DFT results

calcium zinc aluminum germanide (Ca2Zn3AlGe4) (space group P-4m2) by r2SCAN -> cell volume (10 atoms) 195.1 Å³
SrCu2In2 (space group C2/m) by r2SCAN -> cell volume (Z = 2) 225.8 Å³
lead manganese fluoride (PbMn2F6) (space group P-31m) by SevenNet-l3i5 (machine-learned potential) -> cell volume (Z = 1) 145.5 Å³
strontium titanate (SrTiO3) (space group R-3c) by r2SCAN+D3(BJ)-ATM -> cell volume (hexagonal axes) 355.2 Å³, number of atoms in the cell 30, volume per atom 11.84 Å³
lanthanum titanium oxide (La4Ti3O12) (space group R-3) by r2SCAN -> cell volume (hexagonal axes) 702.8 Å³, number of formula units Z 3
Pt7Pb (space group Fm-3m) by r2SCAN -> cell volume (Z = 4) 519.6 Å³
hafnium zirconium rhenium antimonide (Hf3Zr3ReSb2) (space group P-62m) by r2SCAN -> cell volume (Z = 1) 194.8 Å³, volume per atom 21.64 Å³
yttrium gallium aluminum nitride (Y2GaAlN4) (space group Pmm2) by PET-MAD-S 1.6 (machine-learned potential) -> cell volume 109.0 Å³, number of formula units Z 1
hafnium manganese silicide (HfMn2Si2) (space group I4/mmm) by r2SCAN -> cell volume (Z = 2) 142.0 Å³
cesium copper oxide (Cs4Cu6O5) (space group P31m) by r2SCAN+U -> cell volume (Z = 1) 356.4 Å³
ScGaAu2O6 (space group P2/m) by PBEsol -> cell volume (10 atoms) 121.1 Å³
Br6CaRbSb (space group P312) by PBEsol -> cell volume 346.6 Å³, number of atoms in the cell 9
GeS3Se4Y8 (space group R-3m) by r2SCAN -> cell volume (hexagonal axes) 1110 Å³, number of formula units Z 3
scandium zirconium nitride (ScZr3N4) (space group Pm-3m) by HISS -> cell volume 93.21 Å³, number of formula units Z 1
intermetallic Mn5Co8Al3 (space group C2/m) by r2SCAN -> cell volume 372.5 Å³, number of atoms in the cell 32, volume per atom 11.64 Å³
LiNbO3-type FeInO3 by r2SCAN+U -> cell volume (hexagonal axes) 340.2 Å³, number of atoms in the cell 30, volume per atom 11.34 Å³